Computed values

r2SCAN+U gives Cu3FeSc3RhO9 (space group P3m1) a magnetic moment per formula unit of 0.00 μB.